NaSc₃HgSbAs₃ (R3m); PET-OMat-S (machine-learned potential); unit cell volume (hexagonal axes): 785.1 Å³; number of atoms in the cell: 27; volume per atom: 29.08 Å³
PbTiO₃ (I4/mcm); PBE; unit cell volume (Z = 4): 249.6 Å³
Rb₅Li₆B₁₁O₂₂ (C2); vdW-DF3-opt2; unit cell volume (Z = 2): 1084 Å³
Zr₂P (I4/mcm); r2SCAN; unit cell volume (Z = 4): 222.1 Å³; volume per atom: 18.51 Å³
Li₅Zn₂Ni₃In₅O₁₅ (Cm); r2SCAN; unit cell volume (Z = 2): 641.4 Å³
PbSn (P4/mmm); PET-OMAD-S (machine-learned potential); unit cell volume: 60.32 Å³; number of formula units Z: 1
Nb7Co6 (R-3m); PET-OMat-S (machine-learned potential); unit cell volume (hexagonal axes): 563.6 Å³; number of formula units Z: 3; volume per atom: 14.45 Å³
ScAl2Cr3S8 (R-3m); r2SCAN; unit cell volume (hexagonal axes, Z = 3): 787.5 Å³
brannerite-type ZnV₂O₆; PBEsol; unit cell volume (Z = 2): 196.7 Å³
LiNbTe₂ (P6₃/mmc); r2SCAN; unit cell volume: 183.7 Å³; number of formula units Z: 2
NaBH4 (P42/nmc); r2SCAN; unit cell volume: 107.0 Å³; number of atoms in the cell: 12; volume per atom: 8.920 Å³
CS₂ (P-3m1); LDA; unit cell volume: 40.39 Å³; number of atoms in the cell: 3
YAlO₃ (C2/m); PBE; unit cell volume: 226.2 Å³; number of atoms in the cell: 20; volume per atom: 11.31 Å³
K₂PdF₅ (P4/mmm); r²SCAN+rVV10; unit cell volume: 136.6 Å³; number of formula units Z: 1
CdSb (P4/mmm); r2SCAN; unit cell volume: 111.5 Å³; number of formula units Z: 2
LiBC₇ (Pmmm); r2SCAN; unit cell volume: 168.8 Å³; number of atoms in the cell: 18; volume per atom: 9.380 Å³
W₄S₆TeSe (Cm); optPBE-vdW; unit cell volume: 490.9 Å³; number of formula units Z: 2; volume per atom: 20.45 Å³
Ba2C12HF (P-6m2); r2SCAN; unit cell volume: 183.0 Å³; number of formula units Z: 1
Ba₃Sr₂CaPd₃Ag₃ (C2); r²SCAN+rVV10; unit cell volume (Z = 2): 715.4 Å³; volume per atom: 29.81 Å³
Hg₂AsCl₂ (C2/m); r²SCAN+rVV10; unit cell volume (20 atoms): 506.2 Å³
Fe₂CoPt₃ (P2/m); PBEsol; unit cell volume (Z = 1): 79.62 Å³
CsCl-type KH (Pm-3m); HSE06; unit cell volume (Z = 1): 39.07 Å³
CuO (P3m1); PBEsol; unit cell volume (Z = 5): 110.1 Å³
CaPdPt (Imma); r2SCAN; unit cell volume (12 atoms): 224.3 Å³; volume per atom: 18.69 Å³